DFT results

Formula; Space group; Method; Result
Sc2CoCu; P4/mmm; r2SCAN meta-GGA; cell volume per atom 16.3 Å3/atom
HfRhCu2; #139; r2SCAN meta-GGA; "number of electrons in occupied 5d states per Hf atom 3.1; centre of gravity of the occupied Hf 5d states with respect to the Fermi energy -3.39 eV; number of electrons in occupied 4d states per Rh atom 8.4; centre of gravity of the occupied Rh 4d states with respect to the Fermi energy -3.10 eV; number of electrons in occupied 3d states per Cu atom 9.7; centre of gravity of the occupied Cu 3d states with respect to the Fermi energy -3.35 eV"
K3AuS13; #13; r2SCAN+rVV10; "mean K Bader volume 20.5 Å³; mean Au Bader volume 23.5 Å³; mean S Bader volume 26.4 Å³"
Au5In3; #63; r2SCAN meta-GGA; "unscreened plasma energy of the conduction electrons 5.50 eV; smallest eigenvalue of the unscreened plasma frequency tensor 5.31 eV; ħω of the lowest plasmon 10.16 eV; negative of the ratio of the real to the imaginary part of the permittivity at 633 nm 1.3; α_s (opaque sample) 20 %; visible light transmittance of a 10 nm film 20 %"